{"formula": "Y4CSb2", "sg": "I4/mmm, No. 139", "xc": "r2SCAN+rVV10", "net magnetic moment μ [μ_B/atom]": 0.15}
{"formula": "Zr7O11N2", "sg": "P1, No. 1", "xc": "DFT-r2SCAN", "net magnetic moment μ [μ_B/atom]": 0.00}
{"formula": "Mn2HF3", "sg": "P42/m, No. 84", "xc": "r2SCAN+U", "net magnetic moment μ [μ_B/atom]": 0.00}
{"formula": "LiCePu2S4", "sg": "P2/m, No. 10", "xc": "DFT-r2SCAN", "net magnetic moment μ [μ_B/atom]": 0.00}
{"formula": "CoGa2VTe6", "sg": "C2/m", "xc": "r2SCAN+rVV10", "net magnetic moment μ [μ_B/atom]": 0.00}
{"formula": "K2NpPuSe4", "sg": "P2/m, No. 10", "xc": "r2SCAN+rVV10", "net magnetic moment μ [μ_B/atom]": 1.12}
{"formula": "CuHg2InS4", "sg": "I-42m, No. 121", "xc": "DFT-r2SCAN", "net magnetic moment μ [μ_B/atom]": 0.00}
{"formula": "MnAlTe4", "sg": "P2/m", "case": "sheet, 2 layers", "xc": "LDA (VWN)", "net magnetic moment μ [μ_B/atom]": 0.46}
{"formula": "Co4Ni", "sg": "Immm", "case": "(001) surface, 6.1 Å film", "xc": "DFT-r2SCAN", "net magnetic moment μ [μ_B/atom]": 1.61}
{"formula": "CoPt2Cu", "sg": "P4/mmm, No. 123", "xc": "DFT-r2SCAN", "net magnetic moment μ [μ_B/atom]": 0.65}
{"formula": "Ag3CrS4", "sg": "I-42m, No. 121", "xc": "DFT-r2SCAN", "net magnetic moment μ [μ_B/atom]": 0.12}
{"formula": "Sr2InN2", "sg": "Cmce, No. 64", "xc": "DFT-r2SCAN", "net magnetic moment μ [μ_B/atom]": 0.06}
{"formula": "Pb5Bi4Sn2Te13", "sg": "P-1, No. 2", "xc": "DFT-r2SCAN", "net magnetic moment μ [μ_B/atom]": 0.00}
{"formula": "Na3UTi2S6", "sg": "C2/m, No. 12", "xc": "DFT-r2SCAN", "net magnetic moment μ [μ_B/atom]": 0.00}
{"formula": "MgZr3Tc2", "sg": "P4/mmm, No. 123", "xc": "DFT-r2SCAN", "net magnetic moment μ [μ_B/atom]": 0.00}
{"formula": "MnNb4O12", "sg": "P1", "xc": "r2SCAN+U", "net magnetic moment μ [μ_B/atom]": 0.00}
{"formula": "Sr2Sb2O7", "sg": "Fd-3m", "xc": "HSEsol", "net magnetic moment μ [μ_B/atom]": 0.00}
{"formula": "K2LiTiCl6", "sg": "P-3m1", "xc": "TASK", "net magnetic moment μ [μ_B/atom]": 0.10}
{"formula": "LaSc4Mg5", "sg": "P4/mmm", "xc": "DFT-r2SCAN", "net magnetic moment μ [μ_B/atom]": 0.00}
{"formula": "CsTlAgBr6", "sg": "C2, No. 5", "xc": "r2SCAN+rVV10", "net magnetic moment μ [μ_B/atom]": 0.00}
{"formula": "Eu(OH)2Br", "sg": "P21/m", "xc": "r2SCAN+rVV10", "net magnetic moment μ [μ_B/atom]": 1.00}
{"formula": "Na7Co2O6", "sg": "C2/c", "xc": "BLYP", "remark": "in its own antiferromagnetic order", "net magnetic moment μ [μ_B/atom]": 0.00}
{"formula": "Rh3IrP4Te4", "sg": "R3", "xc": "DFT-r2SCAN", "net magnetic moment μ [μ_B/atom]": 0.00}
{"formula": "Rb2InVBr6", "sg": "I4/m", "xc": "r2SCAN+U+rVV10", "net magnetic moment μ [μ_B/atom]": 0.00}
{"formula": "MnB", "sg": "I41/amd, No. 141", "xc": "DFT-PBEsol", "net magnetic moment μ [μ_B/atom]": 0.73, "experimental value": "MnB (Pnma): saturation moment per atom = 0.96 μB (0 K)"}
{"formula": "Ba4Zr3O10", "sg": "I4/mmm, No. 139", "xc": "DFT-r2SCAN", "net magnetic moment μ [μ_B/atom]": 0.00}
{"formula": "Mn6RhAl", "sg": "Amm2, No. 38", "xc": "DFT-r2SCAN", "net magnetic moment μ [μ_B/atom]": 0.95}
{"formula": "Cu5FeSc6O13", "sg": "P-6m2, No. 187", "xc": "r2SCAN+U", "remark": "the magnetic order is undecided", "net magnetic moment μ [μ_B/atom]": 0.07}
{"formula": "CoAg", "sg": "R-3m, No. 166", "xc": "PBEsol+SOC", "net magnetic moment μ [μ_B/atom]": 0.85}
{"formula": "KBa2NpO5", "sg": "Immm, No. 71", "xc": "r2SCAN+U", "net magnetic moment μ [μ_B/atom]": 0.00}
{"formula": "Ba4CoI2O12", "sg": "R-3m, No. 166", "xc": "DFT-r2SCAN", "net magnetic moment μ [μ_B/atom]": 0.00}
{"formula": "Pt2NiCo3", "sg": "C2/m", "xc": "DFT-PBEsol", "net magnetic moment μ [μ_B/atom]": 1.10}